DFT results

At the DFT-PBE level, Zr4CON2 (Pmmm) shows a density of 7.04 g/cm³, an energy above competing phases of 33 meV/atom, a cohesive energy of 7.52 eV/atom and a states at Fermi level of 0.37 per eV per atom.
According to DFT-r2SCAN, TlFeO2 (I-42d, tetragonal) has a density of 7.40 g/cm³ and a cohesive energy of 4.43 eV/atom.
According to DFT-PBEsol, CuSrSi (P$\bar{6}$m2) has a density of 4.53 g/cm³ and a states at Fermi level of 0.55 per eV per atom.
According to DFT-r2SCAN, SrIn3Ge (I4mm) has a density of 6.04 g/cm³, a cohesive energy of 2.90 eV/atom and a states at Fermi level of 0.301 per eV per atom.
At the DFT-r2SCAN level, Ti$_3$NH$_4$ (R$\bar{3}$m) shows a density of 4.38 g/cm³, an energy above competing phases of -22 meV/atom, a cohesive energy of 4.44 eV/atom and a states at Fermi level of 0.39 per eV per atom.
At the DFT-PBEsol level, Cs2TlIrBr6 (Fm-3m) shows a density of 5.63 g/cm³.
At the DFT-r2SCAN level, InAg$_4$Gd (F$\bar{4}$3m) shows a density of 9.65 g/cm³, an energy above competing phases of 8 meV/atom, a cohesive energy of 3.23 eV/atom and a states at Fermi level of 0.05 per eV per atom.
At the DFT-r2SCAN level, Ni$_7$Co$_2$Hf$_5$Sc$_5$ (P1) shows a density of 8.81 g/cm³, an energy above competing phases of 82 meV/atom, a cohesive energy of 5.31 eV/atom and a states at Fermi level of 0.56 per eV per atom.
Experimentally, AlO2H (Pmn21) has a density of 3.533 g/cm³ (δ). At the r2SCAN+D4 level, δ-AlO$_2$H (Pmn2$_1$) shows a density of 3.56 g/cm³ and an energy above competing phases of 24 meV/atom.
When WP (MnP-type, Pnma) is measured, the density is 12.3 g/cm³. At the DFT-PBE level, WP (P-6m2) shows a density of 12.18 g/cm³, a cohesive energy of 6.35 eV/atom and a states at Fermi level of 0.39 per eV per atom.
At the r2SCAN+rVV10 level, Na2PtCl6 (P21/c) shows a density of 3.73 g/cm³, an energy above competing phases of -69 meV/atom and a cohesive energy of 3.19 eV/atom.
According to DFT-r2SCAN, Pd$_2$LiF$_5$ (C2/c) has a density of 5.15 g/cm³ and a cohesive energy of 3.50 eV/atom.
At the DFT-r2SCAN level, W$_3$VKO$_{12}$ (P1) shows a density of 5.21 g/cm³, an energy above competing phases of 19 meV/atom and a cohesive energy of 6.10 eV/atom.
At the DFT-r2SCAN level, AuThSi (P$\bar{6}$m2) shows a density of 11.36 g/cm³, a cohesive energy of 5.53 eV/atom and a states at Fermi level of 0.764 per eV per atom.
According to r2SCAN+D4, CuGeI3 (P3m1) has a density of 5.28 g/cm³ and an energy above competing phases of 36 meV/atom.
In the lab, Sn (A5, I41/amd) shows a density of 7.3 g/cm³ (298 K). In the lab, Sn (I41/amd) shows a cohesive energy of 301.2 kJ/mol (sublimation enthalpy at 298 K). According to DFT-r2SCAN, Sn (Fm$\bar{3}$m) has a density of 7.21 g/cm³, a cohesive energy of 3.01 eV/atom and a states at Fermi level of 0.511 per eV per atom.